Calculated properties

Within r2SCAN, LiAuF4 (space group C2/c) (at 300 K) is found to have a phonon frequency at which cumulative κ$_{lat}$ reaches 50% of the total of 40 cm-1 and a phonon frequency at which cumulative κ$_{lat}$ reaches 90% of the total of 198 cm-1. tetragonal Cu$_2$MnHfS$_4$ (space group I$\bar{4}$2m, #121) (at 300 K) was studied in r2SCAN, where its phonon frequency at which cumulative κ$_{lat}$ reaches 50% of the total equals 34 cm-1 and its phonon frequency at which cumulative κ$_{lat}$ reaches 90% of the total equals 64 cm-1. Within r2SCAN, monoclinic Bi$_2$MgPdO$_6$ (space group P2$_1$/c, #14) (at 600 K) is found to have a phonon frequency at which cumulative κ$_{lat}$ reaches 50% of the total of 42 cm-1 and a phonon frequency at which cumulative κ$_{lat}$ reaches 90% of the total of 193 cm-1. hexagonal WMo$_3$S$_8$ (space group P$\bar{6}$m2, #187) (at 300 K) was studied in r2SCAN+rVV10, where its phonon frequency at which cumulative κ$_{lat}$ reaches 50% of the total equals 108 cm-1 and its phonon frequency at which cumulative κ$_{lat}$ reaches 90% of the total equals 159 cm-1. Within r2SCAN+rVV10, Mn2VSe6 (space group C2/m) (at 300 K) is found to have a phonon frequency at which cumulative κ$_{lat}$ reaches 50% of the total of 42 cm-1 and a phonon frequency at which cumulative κ$_{lat}$ reaches 90% of the total of 92 cm-1. Within r2SCAN, Cr2ZrS4 (space group C2/m) (at 300 K) is found to have a phonon frequency at which cumulative κ$_{lat}$ reaches 50% of the total of 65 cm-1 and a phonon frequency at which cumulative κ$_{lat}$ reaches 90% of the total of 149 cm-1. Within r2SCAN+rVV10, tetragonal Ag$_2$BeSnTe$_4$ (space group I$\bar{4}$2m, #121) (at 300 K) is found to have a phonon frequency at which cumulative κ$_{lat}$ reaches 50% of the total of 25 cm-1 and a phonon frequency at which cumulative κ$_{lat}$ reaches 90% of the total of 58 cm-1. Within r2SCAN+U, triclinic Mg$_2$FeTeO$_6$ (space group P1, #1) (at 300 K) is found to have a phonon frequency at which cumulative κ$_{lat}$ reaches 50% of the total of 79 cm-1 and a phonon frequency at which cumulative κ$_{lat}$ reaches 90% of the total of 155 cm-1. AuBa2Te2F2 (space group P-4m2) (T/K = 300) was studied in r2SCAN+rVV10, where its phonon frequency at which cumulative κ$_{lat}$ reaches 50% of the total equals 25 cm-1 and its phonon frequency at which cumulative κ$_{lat}$ reaches 90% of the total equals 69 cm-1. MnB (space group Cmcm) (at 600 K) was studied in r2SCAN, where its phonon frequency at which cumulative κ$_{lat}$ reaches 50% of the total equals 163 cm-1 and its phonon frequency at which cumulative κ$_{lat}$ reaches 90% of the total equals 244 cm-1. Within r2SCAN+rVV10, tetragonal Li$_2$BeSiTe$_4$ (space group I$\bar{4}$, #82) (at 300 K) is found to have a phonon frequency at which cumulative κ$_{lat}$ reaches 50% of the total of 33 cm-1 and a phonon frequency at which cumulative κ$_{lat}$ reaches 90% of the total of 85 cm-1. Within r2SCAN+U, rhombohedral Ba$_4$NiO$_6$ (space group R$\bar{3}$c, #167) (at 300 K) is found to have a phonon frequency at which cumulative κ$_{lat}$ reaches 50% of the total of 43 cm-1 and a phonon frequency at which cumulative κ$_{lat}$ reaches 90% of the total of 164 cm-1.